{"formula": "ZrTiSe₄", "sg": "P4̄m2", "xc": "PET-OMat-S (machine-learned potential)", "unit cell volume (6 atoms) [Å³]": 139.2}
{"formula": "SbInS3", "sg": "R3c", "xc": "PBEsol", "conventional cell volume (hexagonal axes) [Å³]": 724.3, "number of formula units Z": 6, "volume per atom [Å³]": 24.14}
{"formula": "Ba₂Si₃Ge", "sg": "P1̄", "xc": "PBEsol", "unit-cell volume (12 atoms) [Å³]": 305.9, "volume per atom [Å³]": 25.49}
{"formula": "LiAg4Cu", "sg": "Amm2", "xc": "PET-MAD-S 1.6 (machine-learned potential)", "unit cell volume (Z = 2) [Å³]": 192.2}
{"formula": "Na₂AgAl₄Ge₂", "sg": "I4/mmm", "xc": "r2SCAN", "unit cell volume (18 atoms) [Å³]": 362.3, "volume per atom [Å³]": 20.13}
{"formula": "YOsGe", "sg": "P4/nmm", "xc": "r2SCAN", "conventional cell volume [Å³]": 119.8, "number of atoms in the cell": 6}
{"formula": "V₃Cr₂", "sg": "I4/mmm", "xc": "PBEsol", "cell volume [Å³]": 121.1, "number of formula units Z": 2}
{"formula": "body-centered cubic elemental potassium", "xc": "PBEsol", "remark": "doubtful", "conventional cell volume (2 atoms) [Å³]": 141.4, "volume per atom [Å³]": 70.72}
{"formula": "In₃Ga₄SbAs₆", "sg": "Cm", "xc": "r2SCAN", "unit cell volume (Z = 2) [Å³]": 726.2}
{"formula": "B2PN", "sg": "Amm2", "xc": "LDA", "volume of the conventional unit cell [Å³]": 94.86, "number of atoms in the cell": 8, "volume per atom [Å³]": 11.86}
{"formula": "HfZrI₂Br₂Cl₂", "sg": "C2", "xc": "rev-vdW-DF2", "cell volume V (16 atoms) [Å³]": 508.7, "volume per atom [Å³]": 31.80}
{"formula": "LiTiO(AsO4)", "sg": "Aem2", "xc": "r2SCAN", "unit cell volume (32 atoms) [Å³]": 377.6}
{"formula": "WZ indium monophosphide", "xc": "LDA", "cell volume V [Å³]": 98.48, "number of formula units Z": 2}
{"formula": "SrPdAl₉", "sg": "P6₃/mmc", "xc": "r2SCAN", "unit-cell volume (Z = 2) [Å³]": 412.3, "volume per atom [Å³]": 18.74}
{"formula": "AuIn₂BiSe₂", "sg": "I4̄m2", "xc": "PET-MAD-S 1.6 (machine-learned potential)", "volume of the unit cell (Z = 2) [Å³]": 369.7}
{"formula": "diarsenic triselenide (As₂Se₃)", "sg": "P3̄m1", "xc": "r²SCAN+D3(BJ)", "unit cell volume (Z = 1) [Å³]": 116.3}